At the DFT-r2SCAN level, a Sn-on-Sb substitution (Sn(Sb)) in Gd4Sb3 (I-43d, No. 220) (sublattice concentration 1/12) shows an electronic density of states near the Fermi level (within about 0.4 eV) of 0.381 states/eV per atom, a spin polarization P close to the Fermi level of 79.93 %, a total magnetization of the cell of 123 μ_B and a highest spin magnetic moment among all atomic sites of 7.468 μ_B.